DFT results

formula & space group & system & theory & result \\
\hline
ordered AlP$_{0.4}$As$_{0.6}$ & I$\bar{4}$m2 & under an applied pressure of 1 GPa & DFT-r2SCAN & median energy of optical transitions 5.098 eV \\
SrCuSeF & P4/nmm & - & PBEsol+D3(BJ) & median energy of optical transitions 5.389 eV \\
SbGaO3 & Pnma & - & DFT-PBEsol & median energy of optical transitions 5.527 eV \\
Rb$_2$KNb$_3$O$_9$ & P3m1 & under an applied pressure of 12 GPa & DFT-PBEsol & median energy of optical transitions 5.494 eV \\
beta-Mg2P2O7 & C2/m & - & mBJ & median energy of optical transitions 16.35 eV \\
antifluorite Mg$_2$C & - & - & HSE06+BSE & median energy of optical transitions 4.245 eV \\
CuNbO$_3$ & P2$_1$/c & (100) plane strained biaxially by -0.8% & DFT-PBEsol & median energy of optical transitions 3.190 eV; strain energy 0.827 meV atom⁻¹; average of the two in-plane principal stresses (tension taken as positive) -1.363 GPa \\
CSe2 & R-3c & at 1 GPa & HSE06+BSE & median energy of optical transitions 5.934 eV \\